First-principles data

orthorhombic Pb3SnTe4 (Cmmm) was studied in DFT-r2SCAN, where its theoretical density equals 7.574 g/cm3, its average distance from each atom to its closest neighbor equals 3.231 Å, its lattice parameter a equals 9.190 Å, its b lattice parameter equals 12.99 Å, its c equals 4.593 Å and its average Te-site bond length (6 nearest neighbors) equals 3.249 Å.

ThPSe (P4/nmm) was studied in DFT-r2SCAN, where its interband contribution to ε2 at 0.5 eV equals 9.6, its interband contribution to ε2 at 0.75 eV equals 2.4, its interband contribution to ε2 at 1 eV equals 1.4, its interband contribution to ε2 at 1.25 eV equals 1.3, its interband contribution to ε2 at 1.5 eV equals 1.9 and its interband contribution to ε2 at 2 eV equals 3.0.

Within r2SCAN+rVV10, SrAuVTe3 (P21/m) is found to have a ⟨V_Bader⟩(Sr) of 19.7 Å³, a ⟨V_Bader⟩(Au) of 22.7 Å³, a ⟨V_Bader⟩(V) of 12.7 Å³ and a ⟨V_Bader⟩(Te) of 36.0 Å³.

Within r2SCAN with HSE06 band edges, Rb on Li's site in Rb2Li2SiO4 (P-1) (site 2i at 0.2 0.59 0.42) is found to have an E_ZPL (electron capture, initial charge +1) of 4.45 eV, a structural relaxation energy after a defect of charge +1 captures an electron of 1.46 eV, an average vibrational quantum for electron capture by a centre of charge +1 of 62 meV, a classical electron capture barrier for charge state +1 of 1.52 eV, a peak emission energy Eem for electron capture at charge +1 (if radiative) of 2.99 eV and a FWHM at room temperature of the luminescence from electron capture by a centre of charge +1 of 0.78 eV.

Holes in monoclinic Au2HfTe3 (C2/m) was studied in r2SCAN+SOC (remark: The undoped crystal's own electrons and holes change the coefficient by 10 μV/K or more up to 10¹⁹ per cm³ at 600 K and up to 10²⁰ at 900 K, and the second set's often at heavier doping and lower temperature too. Those values, of which some even have their sign reversed, hang on the gap, and on giving electrons and holes the same relaxation time. r2SCAN usually makes a gap too narrow. HSE06 gives these bands a gap of 0.71 eV), where its max. power factor/τ (T = 300 K) equals 9.7 ×10¹⁰ W/(m K² s), its max. power factor/τ (T = 600 K) equals 23 ×10¹⁰ W/(m K² s) and its max. power factor/τ (T = 900 K) equals 34 ×10¹⁰ W/(m K² s).

Within mBEEF, tetragonal SmBi2O4Br (P4/mmm) is found to have a magnetization M of 0.6 μ_B/atom.

tetragonal Cs2SeBr4Cl2 (I4/mmm) was studied in r2SCAN+rVV10, where its hole eff. mass (ab plane) equals 0.85 m0.

Ag(111)/BiAlO3(11-20) was studied in r2SCAN+rVV10, where its shortest nearest-neighbour distance across the interface equals 2.18 Å.

Within r2SCAN+rVV10, monoclinic Pd2VTe3 (P21/m) is found to have a N(EF) of 0.53 per eV per atom.

Within r2SCAN+rVV10 with HSE06 band edges, magnesium substituting for gallium (MgGa) in tetragonal Ga2GeTe (I-42d) is found to have a trap level Et − Ev (-1/0) of 0.01 eV and a trap depth Ec − Et (-1/0) of 1.12 eV.

Within r2SCAN+rVV10 and r2SCAN, monoclinic BaCa5Te6 (C2/m) is found to have a frequency of the strongest IR mode of 152 1/cm, an integrated molar absorption coefficient of the strongest IR band of 706 km/mol, a total intensity of the IR-active modes of 2980 km/mol and a highest LO frequency of the IR-active modes of 225 1/cm.

monoclinic C8H8Br2CoN2S2 (C2/c) was studied in r2SCAN+rVV10, where its compression modulus equals 19 GPa.

Within DFT-r2SCAN, fcc La (Fm-3m) is found to have an interband contribution to ε2 at 0.5 eV of 70, an interband contribution to ε2 at 0.75 eV of 77, an interband contribution to ε2 at 1 eV of 69, an interband contribution to ε2 at 1.25 eV of 50, an interband contribution to ε2 at 1.5 eV of 24 and an interband contribution to ε2 at 2 eV of 22.

Ag4PbCl6 (Cm) was studied in r2SCAN+rVV10, where its a-axis hole mass mh,a equals 0.90 m0 and its hole effective mass along the b axis equals 27 m0.

monoclinic MnCu6Ge2 (C2/m) was studied in DFT-r2SCAN, where its N_3d(EF) of Mn in states/(eV·Mn atom) equals 0.42, its N_3d(EF) of Cu in states/(eV·Cu atom) equals 0.11, its N_4s(EF) of Ge in states/(eV·Ge atom) equals 0.043 and its N_4p(EF) of Ge in states/(eV·Ge atom) equals 0.48.

orthorhombic Ba2SnSbTe5 (Cmc21) was studied in r2SCAN+rVV10, where its ⟨q_Bader⟩(Ba) equals 1.42 e, its ⟨q_Bader⟩(Sn) equals 0.68 e, its ⟨q_Bader⟩(Sb) equals 0.60 e and its ⟨q_Bader⟩(Te) equals -0.83 e.